Calculated properties

Cs2Gd6N2Te7 in No. 12 by HSE => calculated direct band gap 1.47 eV, calculated band gap including spin-orbit coupling 1.27 eV
Hf3CuZn2 in No. 123 by r²SCAN => absolute value of the nuclear quadrupole coupling constant of zinc 0.421 MHz, maximum zinc nuclear quadrupole resonance (NQR) frequency 0.126 MHz
Ba2La2Co4O11 in P2/m by r²SCAN+U => η_Q(Ba) 0.69, η_Q(La) 0.71
Ca2Ti3O8 in C2/m, Ti on Ca's site by HSE (remark: further charges may be stable) => charge-state transition level (3+/2+) referenced to the VBM 0.88 eV, charge-state transition level (3+/2+) under the CBM 3.53 eV, charge-state transition level (2+/+) referenced to the VBM 3.77 eV, charge-state transition level (2+/+) under the CBM 0.65 eV
ZnGaCr4Se8 in No. 216 by r²SCAN => Zn 3d partial density of states at the Fermi level per eV per Zn atom 0.004, Ga 4s partial density of states at the Fermi level per eV per Ga atom 0.33, Ga 4p partial density of states at the Fermi level per eV per Ga atom 0.15, Cr 3d partial density of states at the Fermi level per eV per Cr atom 0.74, Se 4p partial density of states at the Fermi level per eV per Se atom 0.14
GaBP2 in No. 122 by r²SCAN => mass density 3.83 g/cm3, energy relative to competing phases 131 meV per atom, atomization energy per atom 4.32 eV/atom
CaPdIn in No. 62, isolated La solute atom by r²SCAN (remark: it replaces Ca) => solution enthalpy at the solid solubility limit 0.00 eV, volume change ΔV 4.7 Å³ per solute atom
RhNi2Zn3(101) surface in No. 123, 8.3 Å slab by AM05 => work function Φ 3.97 eV
melt-quenched amorphous Ge–S (42 at.% Ge and 58 at.% S) by r²SCAN+rVV10 (remark: a learned potential made the glass) => mean Born charge of Ge 2.32 e, mean Born charge of S -1.68 e
Ti2Ni9Ga in P4/mmm by r²SCAN => magnetic moment at the Ti site -0.05 μB
antiperovskite Fe3SnN in Pm-3m by r²SCAN => mean Bader effective charge Q_B of Fe 0.51 e, mean Bader effective charge Q_B of Sn -0.02 e, mean Bader effective charge Q_B of N -1.50 e
NaI3O8 in No. 81, point defect O_i by HSE (remark: further charges may be stable) => charge-state transition level (2+/+) referenced to the VBM 1.53 eV, charge-state transition level (2+/+) under the CBM 3.12 eV, charge-state transition level (+/2-) referenced to the VBM 2.12 eV, charge-state transition level (+/2-) under the CBM 2.53 eV
rock-salt TaC in No. 225, dilute point defect Ti_Ta by r²SCAN => solution enthalpy at the solid solubility limit -0.04 eV, volume change ΔV -1.3 Å³ per solute atom
MgPbS2 in C2/m by WC => hole effective mass m_h* harmonically averaged over directions 0.636 mₑ
I-42d ZnSnAs2(100) on I-42d CdGeAs2(100), fit 3 by r²SCAN+rVV10 => work of separation 1.63 J/m^2, shortest interatomic distance across the interface 2.43 Å, dipole-induced energy shift at the interface 0.06 eV
ThMnPo3 in No. 63 by HSE => calculated direct band gap 0.79 eV
Al6PAs5 in No. 21, (001) plane strained biaxially by -0.75% by PET-MAD-S 1.6 (machine-learned potential) => volume per atom 22.3 Å³ per atom
Cs2AgBr in No. 160 by r²SCAN => lowest ω_opt(Γ) (< 0 if imaginary) 40.95 cm^-1
RhC2O5 in No. 1 by r²SCAN+rVV10 (remark: the magnetic order is undecided) => maximum atomic magnetic moment μ_max 0.30 μB, saturation magnetization 0.04 T, absolute value of the spin polarization at E_F 70 %, ferromagnetic stabilization energy relative to the lowest competing magnetic order 0.0 meV per magnetic atom
MnTiO3 in No. 63 by r²SCAN+U => absolute value of the nuclear quadrupole coupling constant of titanium 9.29 MHz, maximum titanium nuclear quadrupole resonance (NQR) frequency 1.93 MHz
rhombohedral NaTmS2(10-14) covered by orthorhombic InGaN2(100) [wurtzite (11-20)] by r²SCAN+rVV10 with HSE06 band edges (remark: 4f levels left out) => valence band offset ΔE_v (positive if lower in NaTmS2) 0.660 eV, conduction band offset ΔE_c (positive if lower in NaTmS2) -0.913 eV
Rb3Cu2Cl9 in R-3c by r²SCAN => calculated band gap 0.70 eV
InTaF6 in No. 225 by r²SCAN => stiffness matrix element C11 29.5 GPa, stiffness matrix element C12 6.3 GPa, stiffness matrix element C44 0.2 GPa
Mg3Hg4Se7 in No. 160, ordered R3m structure with 14% unlike-atom pairs by r²SCAN+D3(BJ) => volume per atom 27.7 Å³ per atom